Q: What does r2SCAN give for intermetallic HfZr$_2$Mn$_9$ (P3m1)?
A: The mean Bader basin volume (Hf) is 16.2 Å³, the mean Bader basin volume (Zr) is 15.5 Å³ and the mean Bader basin volume (Mn) is 16.0 Å³.

Task: estimate the r²SCAN+U result for barium cobalt ruthenium oxide (Ba$_3$CoRu$_2$O$_9$) (P$\bar{3}$m1) (remark: without LO-TO splitting).
Answer: highest zone-center phonon 707 cm-1

Q: What does r2SCAN give for Ta2Nb2Mn (I4/mmm)?
A: The states at the Fermi level is 0.75 per eV per atom.

Q: What does HSE06 give for scandium ruthenium boride (Sc$_2$Ru$_6$B) (Fm$\bar{3}$m)?
A: The density of states within about 0.2 eV of the Fermi level is 0.692 states/eV per atom.